Formula & Space group & Method & Result \\
\hline
tetragonal ordered RhIn0.2Al0.8 & P4/mmm & r2SCAN+SOC & conventional cell volume (10 atoms) 138.8 Å³; volume per atom 13.88 Å³ \\
L12 TiPt3 & - & PET-OMAD-S (machine-learned potential) & conventional cell volume 59.20 Å³; number of formula units Z 1; volume per atom 14.80 Å³ \\
trigonal Se3O4 & P3_121 & r2SCAN meta-GGA & conventional cell volume (21 atoms) 417.7 Å³ \\
rhombohedral Mg6HgSe3Te4 & R3m & r2SCAN meta-GGA & conventional cell volume (hexagonal axes) 1292 Å³; number of formula units Z 3 \\
trigonal ZrNSe & P-3m1 & r2SCAN meta-GGA & conventional cell volume 103.5 Å³; number of formula units Z 2 \\
wurtzite boron phosphide & - & SevenNet-l3i5 (machine-learned potential) & conventional cell volume (Z = 2) 47.00 Å³ \\
Pb2SO5 & C2/m & SCAN & conventional cell volume (32 atoms) 488.8 Å³ \\
hexagonal CsZr5N6 & P6_3/mmc & r2SCAN+rVV10 & conventional cell volume (24 atoms) 328.6 Å³ \\